First-principles data

| crystal | symmetry | system | method | remark | result |
|---|---|---|---|---|---|
| BaMnS3Sr | Pnma | temperature: 300 K | r²SCAN+rVV10 | - | frequency ω at which the normalized cumulative κL of 100 nm grains reaches 50% 56 cm^-1; frequency ω at which the normalized cumulative κL of 100 nm grains reaches 90% 131 cm^-1 |
| Au2BiCs4P | Amm2 | - | r²SCAN+rVV10 | - | effective mass of electrons along the crystallographic c axis 0.36 mₑ; me*[010] 0.54 mₑ; electron effective mass along a 0.59 mₑ |
| Fe3Ir3NbNi3V2 | P-1 | - | DFT-PBEsol | doubtful | formation energy per atom -0.3 eV atom⁻¹ |
| MgPb2S5Sn2 | R-3m | - | HISS | - | atomic volume 24 Å^3/atom |
| CoGaInO4 | Imma | - | r²SCAN+U shifted to the HSE06 gap | - | static refractive index n(0) 1.98; electronic part of the relative permittivity (εel) 3.92; refractive index at 589 nm 2.03; birefringence Δn at long wavelengths 0.026; Δn(589 nm) 0.028; photon energy at which the direct absorption coefficient reaches 1 μm⁻¹ 3.66 eV |
| AgHfIn2 | P4/mmm | - | DFT-r2SCAN | - | absorptive part ε2 of the interband dielectric function averaged from 800 to 2500 nm 19 |
| Bi3La8SiTe4 | R-3m | - | r²SCAN+rVV10 | - | worst-axis resistivity scaling figure of merit ρ0 × λ 26.7 ×10⁻¹⁶ Ω m² |
| HfHo2S5 | Pnma | temperature: 300 K | DFT-r2SCAN | - | lattice contribution to the thermal conductivity along a within one grain of size 100 nm 1.6 W m⁻¹ K⁻¹; b-axis lattice thermal conductivity of a single 100 nm grain 2.2 W m⁻¹ K⁻¹; lattice thermal conductivity along the c axis within a single 100 nm grain 2.3 W m⁻¹ K⁻¹ |
| GeOSr3 | Imma | - | r²SCAN+SOC | The undoped crystal's own electrons and holes change the coefficient by 10 μV/K or more up to 10¹⁸ per cm³ at 600 K and up to 10¹⁹ at 900 K, and the second set's often at heavier doping and lower temperature too. Those values hang on the gap, and on giving electrons and holes the same relaxation time. r2SCAN usually makes a gap too narrow. HSE06 gives these bands a gap of 0.56 eV | undoped conductivity σ along lattice vector c divided by scattering time τ at 300 K 0.00049 ×10¹⁸ per Ω m s; undoped conductivity σ along lattice vector c divided by scattering time τ at 600 K 0.071 ×10¹⁸ per Ω m s; undoped conductivity σ along lattice vector c divided by scattering time τ at 900 K 0.50 ×10¹⁸ per Ω m s |
| Fd-3m YRh2(100) on C2/c Bi2Ti4O11(100) | - | - | r²SCAN+rVV10 | - | minimum interfacial distance 2.12 Å; interfacial dipole -0.69 eV |
| F9Fr3Hg2 | P-3m1 | - | DFT-HSE06 | - | largest sphere-integrated Hg moment magnitude 0.27 μB; largest sphere-integrated F moment magnitude 0.23 μB |
| O3OsTi | R-3 | - | r²SCAN+U+rVV10 | - | K0 256 GPa |